Within ensemble Monte Carlo (on r²SCAN's valleys corrected by HSE06), Al2GaN3 [Cm] is found to have a drop in electron drift velocity from its peak to its value at twice the peak field of 31 %, an electron peak velocity v_peak of 2.74 10⁷ cm/s, a field required for 90% of maximum electron velocity of 230 kV/cm, an electron drift mobility in the field direction from Monte Carlo simulation of 1400 cm²/(V s), an electric field at peak electron drift velocity of 340 kV/cm and an electron ⟨E⟩ at 300 kV/cm of 0.295 eV.